Lu2Ti4O11 (C2/c, No. 15), Zr atom occupying a Lu lattice site, in the growth limit that most favours this defect by r2SCAN with HSE06 band edges (remark: further charges may be stable) => formation energy with the Fermi level at midgap -1.23 eV
WCo2Ni (I-4m2), (100) surface, 3.5 Å film by optPBE-vdW => magnetic moment per atom 0.68 μ_B/atom
Ga4As3P (P-43m, No. 215), free carriers (electrons) by HSE06+SOC => Seebeck coefficient at room temperature and a carrier concentration of 1e+18 cm⁻³ -187 μV/K, Seebeck coefficient at room temperature and a carrier concentration of 1e+19 cm⁻³ -94 μV/K, Seebeck coefficient at room temperature and a carrier concentration of 1e+20 cm⁻³ -98 μV/K
CaAs2O6 (P-31m) by r2SCAN => mean atomic volume 11.5 Å³/atom
V2IrN (R3m, No. 160) by r2SCAN => bare conduction-electron plasma energy Ep 4.65 eV, smallest principal value of unscreened ħω_p 3.33 eV, lowest plasmon energy 12.91 eV, solar absorptance of an opaque sample 34 %, T_vis of a 10 nm film 10 %, spectral extent of optical hyperbolicity 0.00 eV
Ta2V3Cr (R-3m, No. 166) by r2SCAN => incompressibility 224 GPa
C8H20Cl2N2O3Pt (P-1, No. 2) by HSE06 => calculated VBM–CBM gap 4.10 eV
Ti2MnRu (Fm-3m, No. 225) by r2SCAN => magnetic moment at the Ti site -0.50 μ_B, magnetic moment at the Mn site 1.71 μ_B, magnetic moment at the Ru site 0.24 μ_B
LaGa0.125Ti0.875O3 (Pnma, No. 62), disordered solid solution by HSE06 => calculated VBM–CBM gap 1.86 eV
orthorhombic silicon diarsenide (Pbam, No. 55), Ge atom occupying an As lattice site, 4h site at (0.1, 0.61, 0.5) by r2SCAN+rVV10 with HSE06 band edges => charge-state transition level (0/-) referenced to the VBM 0.51 eV, charge-state transition level (0/-) under the CBM 0.99 eV
Cs3Bi2Br9 (P-3m1), Mg on Bi's site, in the growth that favours it most by r2SCAN+rVV10 with HSE06 band edges (remark: further charges may be stable) => defect formation energy ΔHD,q (q = +1, EF = EV) 1.68 eV, defect formation energy ΔHD,q (q = 0, EF = EV) 1.04 eV, defect formation energy ΔHD,q (q = -1, EF = EV) 2.22 eV
CdSi (Cmcm, No. 63) by PBEsol => heat of formation 0.27 eV per atom
Mg3Ga2W4O18 (P321, No. 150), non-spin-polarized by r2SCAN => mean atomic volume 10.9 Å³/atom
TlCuPdCl5 (C2/c, No. 15) by r2SCAN+U+rVV10 => density of states at the Fermi level 0.18 per eV per atom
CuAu3 (110) [Pm-3m]/Si3Ge (112) [P-4m2] [diamond structure (110)] interface by r2SCAN+rVV10 (remark: this method failed a lab check: work of separation) => separation work 2.72 J m⁻²
vertical tin selenide/PtTeS heterostructure of monolayers by r2SCAN+rVV10 with HSE06 band edges (remark: unreliable, as it has next to no gap; this method failed a lab check: barrier for holes) => valence band offset ΔEv (positive if lower in SnSe) -0.974 eV
CdBe3S4 (I-42m, No. 121) by r2SCAN+rVV10 => heat of formation -1.06 eV per atom
film of manganese telluride (11-20) [P6_3/mmc] on hafnium disulfide (0001) [P-3m1] by r2SCAN+rVV10 with HSE06 band edges => valence band offset ΔEv (positive if lower in HfS2) 1.51 eV, conduction band offset ΔEc (positive if lower in HfS2) 0.729 eV
MgVO3 (010) (Cmcm, No. 63), O-terminated, with MgV beneath, from the bulk band edges by HSE06 => surface IP 7.39 eV
Cu3AgCl4 (I-42m, No. 121) by HSE06 => heat of formation -0.64 eV per atom
InAl6P7 (R3m), +2% uniaxial strain along [11-20], other dimensions held by SevenNet-l3i5 (machine-learned potential) => total energy per atom referenced to zero strain 3.573 meV per atom, uniaxial tensile stress (negative in compression) 2.624 GPa
YAl4Sn (F-43m, No. 216) by r2SCAN => reflectance dip wavelength 460 nm, reflectivity at the bottom of the spectral dip 70 %
HgBeS2 (Pna21), interstitial Be by DD-RSH-CAM (remark: further charges may be stable) => charge-state transition level (2+/+) referenced to the VBM 2.25 eV, charge-state transition level (2+/+) under the CBM 0.70 eV, charge-state transition level (+/0) referenced to the VBM 2.25 eV, charge-state transition level (+/0) under the CBM 0.69 eV
TiSn3SSe7 (P3m1), +1.5% biaxial strain in the (0001) plane by HSE06+D3 => calculated VBM–CBM gap 0.91 eV